Simulation summary

Within r²SCANh, tetragonal KLa2AlSe5 [I4/mcm, #140] is found to have a total spin moment of 0.00 μB per formula unit.

tetragonal Li2In3 [I4_1/amd, #141] was studied in r²SCAN, where its total spin moment equals 0.00 μB per formula unit.

orthorhombic Sr2NiBi2O6 [Cmce, #64] was studied in r²SCAN, where its total spin moment equals 0.10 μB per formula unit.

monoclinic V4Al5 [C2/m, #12] was studied in r²SCAN, where its total spin moment equals 0.00 μB per formula unit.

Within r²SCAN, tetragonal LiGdCl4 [I4_1/a, #88] (remark: the magnetic order is undecided) is found to have a total spin moment of 7.00 μB per formula unit.

monoclinic Hg2MoO4·H2O [C2/c, #15] was studied in r²SCAN+rVV10, where its total spin moment equals 0.00 μB per formula unit.

monoclinic FePtNi3 [Cm, #8] was studied in r²SCAN (remark: another spin order may be lower), where its total spin moment equals 5.43 μB per formula unit.

Within r²SCAN, hexagonal Sc5Pb3 [P6_3/mcm, #193] is found to have a total spin moment of 0.54 μB per formula unit.

Zn3Mo4S8Cl6 [P312] was studied in r²SCAN+rVV10, where its total spin moment equals 0.00 μB per formula unit.

Within r²SCAN+rVV10, hexagonal BaNbS3 [P6_3/mmc, #194] is found to have a total spin moment of 0.00 μB per formula unit.

Within r²SCAN+U, triclinic Ni2NbO5 [P-1, #2] is found to have a total spin moment of 3.00 μB per formula unit.

high-pressure uranium(VI) oxide was studied in r²SCAN, where its total spin moment equals 0.00 μB per formula unit.

Within DFT-LDA, MnPt2Sn [Fm-3m] (remark: another spin order may be lower) is found to have a total spin moment of 3.91 μB per formula unit.

Within r²SCAN, orthorhombic TiV2NbO8 [Immm, #71] (remark: another spin order may be lower) is found to have a total spin moment of 3.0 μB per formula unit.

perovskite rubidium manganese trifluoride was studied in GGA-PBEsol (remark: not the ground state), where its total spin moment equals 5.0 μB per formula unit.

monoclinic NiHfNb2O8 [P2, #3] was studied in r²SCAN (remark: another spin order may be lower), where its total spin moment equals 2.00 μB per formula unit.

Hg3SbF6 [P-3m1] was studied in r²SCAN+rVV10, where its total spin moment equals 0.00 μB per formula unit.

Within GGA-PBEsol, hexagonal Co6ZnGaSi4 [P6/mmm, #191] (remark: another spin order may be lower) is found to have a total spin moment of 0.83 μB per formula unit.

LuTaO4 [I41/a] was studied in HSE, where its total spin moment equals 0.00 μB per formula unit.

tetragonal BaIrSi [P4/nmm, #129] was studied in GGA-PBEsol (remark: the magnetic order is undecided), where its total spin moment equals 0.22 μB per formula unit.

orthorhombic Eu3GeO5 [Cmc2_1, #36] was studied in r²SCAN, where its total spin moment equals 21.00 μB per formula unit.

tetragonal Cs2KMn2F7 [I4/mmm, #139] was studied in r²SCAN, where its total spin moment equals 0.00 μB per formula unit.

monoclinic MnNb2S4 [Pc, #7] was studied in HSE06+D3, where its total spin moment equals 0.00 μB per formula unit.

Within HSE, CaBi2S4 [R-3m] is found to have a total spin moment of 0.00 μB per formula unit.

Within r²SCAN+rVV10, SrRuSb [P4/nmm] is found to have a total spin moment of 0.00 μB per formula unit.

tetragonal Hf4NiSi [P4/mcc, #124] was studied in r²SCAN, where its total spin moment equals 0.43 μB per formula unit.

rhombohedral Rb2Y3BO4N2 [R-3m, #166] was studied in r²SCAN0, where its total spin moment equals 0.00 μB per formula unit.

Within HSE, monoclinic ScBi3Ru2O9 [C2/m, #12] (remark: another spin order may be lower) is found to have a total spin moment of 2.04 μB per formula unit.

Within r²SCAN, cubic YMn2Co [F-43m, #216] is found to have a total spin moment of 1.71 μB per formula unit.

LiLuFeH6 [F-43m] was studied in r²SCAN, where its total spin moment equals 0.00 μB per formula unit.

Within r²SCAN, NaAu2Si [Pnma] is found to have a total spin moment of 0.00 μB per formula unit.

orthorhombic ZnSiAsP [I2_12_12_1, #24] was studied in r²SCAN+rVV10, where its total spin moment equals 0.00 μB per formula unit.